Simulation summary

r2SCAN with HSE06 band edges predicts that an O antisite on the F site in Al1 B1 Ba1 F2 O3 (space group P-62c, No. 190) has a number of unpaired spins in charge state +1 of 0.00, a number of unpaired spins in charge state 0 of 1 and a number of unpaired spins in charge state -1 of 0.00. r2SCAN+rVV10 with HSE06 band edges predicts that S on F's site in CH10AlFN2O6P2 (space group Cmcm) has a number of unpaired spins in charge state +3 of 0.00, a number of unpaired spins in charge state +2 of 1, a number of unpaired spins in charge state +1 of 0.00, a number of unpaired spins in charge state 0 of 1 and a number of unpaired spins in charge state -1 of 0.00. r2SCAN with HSE06 band edges gives a S antisite on the O site in cubic ZrOS (remark: further charges may be stable) a number of unpaired spins in charge state +4 of 0.00, a number of unpaired spins in charge state +2 of 0.00, a number of unpaired spins in charge state +1 of 1 and a number of unpaired spins in charge state 0 of 0.00. r2SCAN with HSE06 band edges gives a Cr-on-Si substitution in K1 P3 Si2 (space group C2/c, No. 15) (8f site at (0.22, 0.44, 0.63)) (remark: further charges may be stable) a number of unpaired spins in charge state +1 of 1, a number of unpaired spins in charge state 0 of 2 and a number of unpaired spins in charge state -1 of 3. r2SCAN with HSE06 band edges predicts that a Mg-on-Cu substitution in sulvanite Cu3VS4 (space group P-43m, No. 215) has a number of unpaired spins in charge state +1 of 0.00, a number of unpaired spins in charge state 0 of 1 and a number of unpaired spins in charge state -1 of 2. r2SCAN with HSE06 band edges predicts that an Al vacancy in monoclinic AlNbO4 (space group C2/m, No. 12) (remark: further charges may be stable) has a number of unpaired spins in charge state +1 of 0.00, a number of unpaired spins in charge state 0 of 1, a number of unpaired spins in charge state -1 of 0.00, a number of unpaired spins in charge state -2 of 1 and a number of unpaired spins in charge state -3 of 0.00. r2SCAN with HSE06 band edges gives a H vacancy in Br1 H1 K2 O1 (space group P21/m, No. 11) (remark: further charges may be stable) a number of unpaired spins in charge state 0 of 1 and a number of unpaired spins in charge state -1 of 0.00. r2SCAN with HSE06 band edges gives a F-on-O substitution in alpha-Mg2V2O7 (space group P21/c, No. 14) (crystallographic site 4e, x/a = 0.32, y/b = 0.63, z/c = 0.65) (remark: further charges may be stable) a number of unpaired spins in charge state +1 of 0.00 and a number of unpaired spins in charge state 0 of 1. r2SCAN with HSE06 band edges gives an O-on-P substitution in Al2 Ca5 P6 (space group Pbam, No. 55) (4h site at (0.16, 0.1, 0.5)) a number of unpaired spins in charge state +1 of 0.00, a number of unpaired spins in charge state 0 of 1 and a number of unpaired spins in charge state -1 of 0.00. r2SCAN with HSE06 band edges predicts that interstitial O in Ca2Ge3O8 (space group C2/m) has a number of unpaired spins in charge state +2 of 0.00, a number of unpaired spins in charge state +1 of 1, a number of unpaired spins in charge state 0 of 0.00 and a number of unpaired spins in charge state -2 of 0.00. r2SCAN with HSE06 band edges predicts that the H interstitial in Au3 S3 Sb1 (space group R3c, No. 161) has a number of unpaired spins in charge state +1 of 0.00, a number of unpaired spins in charge state 0 of 1 and a number of unpaired spins in charge state -1 of 0.00. r2SCAN with HSE06 band edges predicts that a Li-on-Be substitution in chalcopyrite BeGeN2 (remark: further charges may be stable) has a number of unpaired spins in charge state 0 of 1 and a number of unpaired spins in charge state -1 of 0.00. r2SCAN+rVV10 with HSE06 band edges predicts that a vanadium-on-Mg substitution in Cd4 Mg1 Se5 (space group I-4, No. 82) has a number of unpaired spins in charge state +2 of 1, a number of unpaired spins in charge state +1 of 2 and a number of unpaired spins in charge state 0 of 3. r2SCAN with HSE06 band edges gives a Ca antisite on the Pt site in Ca2 O6 Pt1 Sn1 (space group P21/c, No. 14) (remark: further charges may be stable) a number of unpaired spins in charge state -1 of 1 and a number of unpaired spins in charge state -2 of 0.00. r2SCAN with HSE06 band edges predicts that a P-on-S substitution in 15R-ZnS (at (0, 0, 0.32), Wyckoff 3a) (remark: further charges may be stable) has a number of unpaired spins in charge state 0 of 1 and a number of unpaired spins in charge state -1 of 0.00. r2SCAN with HSE06 band edges predicts that a Si vacancy in Zn2SiO4-II has a number of unpaired spins in charge state -4 of 0.00.